[r²SCAN+rVV10] glassy Ti17.2Zr11La6.2O65.6 (remark: a learned potential made the glass): Cahill minimum lattice thermal conductivity at 300 K = 1.0 W/mK, Cahill minimum lattice thermal conductivity κ_min at high temperature = 1.2 W/mK, longitudinal sound speed c_L = 5.77 km/s, shear wave speed = 2.98 km/s
[r²SCAN+rVV10] glassy Ta24.3Hf3.2Ti1.8O70.7 (remark: a learned potential made the glass): Cahill minimum lattice thermal conductivity at 300 K = 0.78 W/mK, Cahill minimum lattice thermal conductivity κ_min at high temperature = 0.84 W/mK, longitudinal sound speed c_L = 4.10 km/s, shear wave speed = 2.27 km/s
[r²SCAN+rVV10] amorphous Si57Mg43 oxide (remark: a learned potential made the glass): Cahill minimum lattice thermal conductivity at 300 K = 1.2 W/mK, Cahill minimum lattice thermal conductivity κ_min at high temperature = 1.4 W/mK, longitudinal sound speed c_L = 6.49 km/s, shear wave speed = 3.64 km/s
[r²SCAN+rVV10] amorphous Zr80La20 oxide (remark: a learned potential made the glass): Cahill minimum lattice thermal conductivity at 300 K = 0.97 W/mK, Cahill minimum lattice thermal conductivity κ_min at high temperature = 1.1 W/mK, longitudinal sound speed c_L = 5.45 km/s, shear wave speed = 2.83 km/s
[r²SCAN+rVV10] glassy GeAsTe (atomic ratio Ge:As:Te = 34:32:34) (remark: a learned potential made the glass; its conductivities tend to be high): Cahill minimum lattice thermal conductivity at 300 K = 0.32 W/mK, Cahill minimum lattice thermal conductivity κ_min at high temperature = 0.32 W/mK, longitudinal sound speed c_L = 2.62 km/s, shear wave speed = 1.45 km/s
[r²SCAN+rVV10] glassy GeAsSe (atomic ratio Ge:As:Se = 40:26:34) (remark: a learned potential made the glass; its conductivities tend to be high): Cahill minimum lattice thermal conductivity at 300 K = 0.39 W/mK, Cahill minimum lattice thermal conductivity κ_min at high temperature = 0.41 W/mK, longitudinal sound speed c_L = 3.03 km/s, shear wave speed = 1.70 km/s
[r²SCAN+rVV10] glassy Hf25.3Ge8O66.7 (remark: a learned potential made the glass): Cahill minimum lattice thermal conductivity at 300 K = 0.87 W/mK, Cahill minimum lattice thermal conductivity κ_min at high temperature = 0.96 W/mK, longitudinal sound speed c_L = 4.57 km/s, shear wave speed = 2.43 km/s
[r²SCAN+rVV10] amorphous Hf67Ti23Nb10 oxide (remark: a learned potential made the glass): Cahill minimum lattice thermal conductivity at 300 K = 0.94 W/mK, Cahill minimum lattice thermal conductivity κ_min at high temperature = 1.0 W/mK, longitudinal sound speed c_L = 4.81 km/s, shear wave speed = 2.57 km/s
[r²SCAN+rVV10] glassy In26Zn8.9Sn5.7O59.3 (remark: a learned potential made the glass): Cahill minimum lattice thermal conductivity at 300 K = 0.90 W/mK, Cahill minimum lattice thermal conductivity κ_min at high temperature = 1.0 W/mK, longitudinal sound speed c_L = 5.05 km/s, shear wave speed = 2.46 km/s
[r²SCAN+rVV10] amorphous Ti56Nb44 oxide (remark: a learned potential made the glass): Cahill minimum lattice thermal conductivity at 300 K = 1.0 W/mK, Cahill minimum lattice thermal conductivity κ_min at high temperature = 1.1 W/mK, longitudinal sound speed c_L = 5.42 km/s, shear wave speed = 2.87 km/s
[r²SCAN+rVV10] glassy Zn15.4Ge10.6W7.3Ga3.3O63.4 (remark: a learned potential made the glass): Cahill minimum lattice thermal conductivity at 300 K = 0.77 W/mK, Cahill minimum lattice thermal conductivity κ_min at high temperature = 0.83 W/mK, longitudinal sound speed c_L = 4.05 km/s, shear wave speed = 2.20 km/s
[r²SCAN+rVV10] glassy AsSe (atomic ratio As:Se = 8:92) (remark: a learned potential made the glass; its conductivities tend to be high): Cahill minimum lattice thermal conductivity at 300 K = 0.22 W/mK, Cahill minimum lattice thermal conductivity κ_min at high temperature = 0.23 W/mK, longitudinal sound speed c_L = 1.97 km/s, shear wave speed = 1.02 km/s
[r²SCAN+rVV10] amorphous In82Si18 oxide (remark: a learned potential made the glass): Cahill minimum lattice thermal conductivity at 300 K = 0.87 W/mK, Cahill minimum lattice thermal conductivity κ_min at high temperature = 0.97 W/mK, longitudinal sound speed c_L = 4.92 km/s, shear wave speed = 2.38 km/s
[r²SCAN+rVV10] glassy GeSbTeSe (atomic ratio Ge:Sb:Te:Se = 25:45:16:14) (remark: a learned potential made the glass; its conductivities tend to be high): Cahill minimum lattice thermal conductivity at 300 K = 0.31 W/mK, Cahill minimum lattice thermal conductivity κ_min at high temperature = 0.32 W/mK, longitudinal sound speed c_L = 2.68 km/s, shear wave speed = 1.47 km/s
[r²SCAN+rVV10] glassy Hf25.1Sr15.4O47.6N11.9 (remark: a learned potential made the glass): Cahill minimum lattice thermal conductivity at 300 K = 0.75 W/mK, Cahill minimum lattice thermal conductivity κ_min at high temperature = 0.81 W/mK, longitudinal sound speed c_L = 4.32 km/s, shear wave speed = 2.28 km/s
[r²SCAN+rVV10] glassy GeSiTeSe (atomic ratio Ge:Si:Te:Se = 13:18:22:47) (remark: a learned potential made the glass; its conductivities tend to be high): Cahill minimum lattice thermal conductivity at 300 K = 0.26 W/mK, Cahill minimum lattice thermal conductivity κ_min at high temperature = 0.26 W/mK, longitudinal sound speed c_L = 2.24 km/s, shear wave speed = 1.22 km/s